Calculated properties

Compound & Space group & System & Method & Theoretical direct band gap [eV] \\
\hline
SnC2O4 & #15 & -1% biaxial strain in the (001) plane & HSE06 hybrid DFT & 3.736 \\